Task: estimate the r2SCAN+rVV10 result for non-crystalline B20C63N17 (density 2.877 g/cm³) (remark: a learned potential made the glass).
Answer: Cahill-Pohl lower limit to the thermal conductivity at room temperature 1.9 W/m·K, Cahill-Pohl minimum thermal conductivity at high temperature 4.5 W/m·K, v_L 13.7 km/s and shear sound velocity 7.86 km/s

Task: estimate the r2SCAN result for orthorhombic AuLaSrO3 (space group Cmcm, no. 63) (remark: has imaginary modes; without LO-TO splitting).
Answer: highest phonon wavenumber at q = 0 (without LO–TO splitting) 639 cm⁻¹

Q: What does r2SCAN give for the (110) surface of SrCaMo2O8 (space group I-4m2) (ending in 2 O over CaMo and, on the other side, ending in 2 O over SrMo)?
A: The average surface energy is 0.54 J m-2, the energy of occupied surface states above the valence band maximum is 0.44 eV and the average of the principal surface stresses (mean of both faces, tension positive) is 0.9 N/m.

Q: What does r2SCAN give for orthorhombic Pt5W (space group Cmmm, no. 65)?
A: The principal component of the electric field gradient at the tungsten site is 1.39 ×10²¹ V/m².

Task: estimate the HSE06+SOC result for monoclinic TiZr2Se6 (space group C2/m, no. 12).
Answer: conductivity-to-relaxation-time ratio (undoped, most conductive direction, 300 K) 0.00050 ×10¹⁸ per Ω m s, conductivity-to-relaxation-time ratio (undoped, most conductive direction, 600 K) 0.13 ×10¹⁸ per Ω m s, conductivity-to-relaxation-time ratio (undoped, most conductive direction, 900 K) 1.1 ×10¹⁸ per Ω m s, intrinsic conductivity per relaxation time σ/τ at room temperature along the second most conductive axis 0.00046 ×10¹⁸ per Ω m s, intrinsic conductivity per relaxation time σ/τ at 600 K along the second most conductive axis 0.12 ×10¹⁸ per Ω m s and intrinsic conductivity per relaxation time σ/τ at 900 K along the second most conductive axis 1.0 ×10¹⁸ per Ω m s

Q: What does HSE06+SOC give for Ba2ZnN2 (space group I4/mmm)?
A: The intrinsic carrier conc. (T = 600 K) is 8.5e+14 cm⁻³ and the intrinsic carrier conc. (T = 900 K) is 9.6e+16 cm⁻³.

Q: What does r2SCAN give for tetragonal Cu2CaSr2 (space group P4/mbm, no. 127)?
A: The reflectance at 450 nm is 54 %, the reflectance at 550 nm is 58 %, the reflectance at 633 nm is 66 % and the reflectance at 650 nm is 69 %.

Task: estimate the r2SCAN+U ΔSCF, scaled to measurement result for cubic HfSr6O8 (space group Fm-3m, no. 225).
Answer: estimated position of the lowest-energy 4f–5d absorption of trivalent cerium 2.65 eV

Task: estimate the r2SCANh result for Ag2TlGaSSe3 (space group P1).
Answer: mean atomic volume 26 Å³ per atom

Task: estimate the r2SCAN result for monoclinic La5O10Te2Cl3 (space group C2/m, no. 12).
Answer: electron effective mass m_e* along the b direction 0.66 m_e, effective mass of electrons along the ab-plane normal 2.3 m_e and m_e* along a 48 m_e

Q: What does PET-OMat-S (machine-learned potential) give for trigonal Zn7CdS4Se4 (space group P3m1, no. 156)?
A: The incompressibility is 59 GPa.

Task: estimate the r2SCAN+U result for triclinic V2TaBaO8 (space group P1, no. 1).
Answer: m_e* 1.30 m_e

Q: What does vdW-DF3-opt2 give for cubic PdH (space group Fm-3m, no. 225)?
A: The incompressibility is 187 GPa.
Experimentally, PdH (Fm-3m) has a bulk modulus of 130 GPa (298 K, DAC XRD compression).

Q: What does r2SCAN give for orthorhombic IrRh2 (space group Immm, no. 71)?
A: The ε″ (interband, 0.5 eV) is 234, the ε″ (interband, 0.75 eV) is 89, the ε″ (interband, 1 eV) is 61, the ε″ (interband, 1.25 eV) is 53, the ε″ (interband, 1.5 eV) is 49 and the ε″ (interband, 2 eV) is 36.

Task: estimate the r2SCAN+D4 result for rhombohedral MoS2 (temperature: 300).
Answer: r2SCAN Boltzmann-transport lattice thermal conductivity κ_l along the best-conducting direction at room temperature 101.48 W/m·K, isotopically pure average lattice thermal conductivity at room temperature (r2SCAN, BTE) 80.82 W/m·K, four-phonon (4ph) share of scattering among the phonons responsible for heat transport at room temperature from the Peierls–Boltzmann equation in r2SCAN 2.1 %, thermal-conductivity-weighted median phonon mean free path at room temperature from r2SCAN BTE calculations 148.4 nm, phononic thermal conductivity κ_ph parallel to the crystallographic a axis at room temperature from the BTE at the r2SCAN level 101.48 W/m·K and lattice contribution to the thermal conductivity along b at room temperature (Boltzmann transport, r2SCAN meta-GGA) 101.48 W/m·K
In the lab, MoS2 (P63/mmc) shows a thermal conductivity of 50 W/(m K) (in the basal plane, bulk).

Task: estimate the r2SCAN result for rhombohedral Ga4Ni2CoY (space group R-3m, no. 166) (remark: metallic, and in good metals electrons carry most of the heat).
Answer: Pugh's ductility index (B/G) 2.03, speed of longitudinal sound waves 5.07 km/s, S-wave velocity V_S 2.76 km/s, average elastic wave velocity v_m 3.08 km/s, θ_Debye 372 K and amorphous limit of the lattice thermal conductivity 0.97 W/m·K

Q: What does HSE06+SOC give for rhombohedral Ag3LaSe3 (space group R-3, no. 148)?
A: The intrinsic S_aa(900 K) is -614 μV K⁻¹ and the intrinsic S_cc(900 K) is -684 μV K⁻¹.

Q: What does r2SCAN give for Zr5Pb3Sn (space group P63/mcm)?
A: The ε″ (interband, 3 eV) is 18 and the ε″ (interband, 5 eV) is 13.

Q: What does HSE06 give for tetragonal AgCaTe2 (space group P4/mmm, no. 123)?
A: The average DOS within approximately ±0.2 eV of the Fermi level is 0.379 states/eV per atom and the average Fermi velocity is 7.138 10⁵ m/s.

Q: What does HISS give for the (100) tetragonal CoHfSi surface (space group P4/nmm, no. 129) (9.2 Å thick layer)?
A: The electron work function is 3.9 eV.

Task: estimate the r2SCAN result for hexagonal Ga3AuPd2Mg3 (space group P-62m, no. 189).
Answer: unsigned quadrupole coupling constant (QCC) of Pd 41.6 MHz, maximum palladium nuclear quadrupole resonance (NQR) frequency 12.5 MHz, principal component of the electric field gradient at the gallium site 6.79 ×10²¹ V/m², EFG asymmetry parameter η at the Ga site 0.11, unsigned quadrupole coupling constant (QCC) of Ga 28.1 MHz and maximum gallium nuclear quadrupole resonance (NQR) frequency 14.1 MHz

Q: What does r2SCAN give for rhombohedral ScCl (space group R-3m, no. 166)?
A: The MFA critical temperature T_c is 571 K, the Curie–Weiss θ is 571 K and the magnon bandwidth is 642 meV.

Q: What does r2SCAN+SOC give for CsMgInAs2 (space group C2/m)?
A: The valence-band spin-splitting energy is 0.00 meV, the k-linear spin-splitting coefficient of the valence band is 0.00 eV Å, the conduction-band spin splitting Δ_c is 0.00 meV and the spin-splitting coefficient α_CB is 0.00 eV Å.

Q: What does PBEsol give for Ni2CuAl (space group P4/mmm)?
A: The lowest zone-center optical phonon frequency (negative if imaginary) is 185.3 cm⁻¹, the ab-plane electron-phonon resistivity at room temperature is 10.81 μΩ-cm, the phonon-induced electrical resistivity in the c direction at room temperature is 6.302 μΩ-cm, the e-ph coupling constant is 0.110 and the electron mean free path at room temperature is 21.80 nm.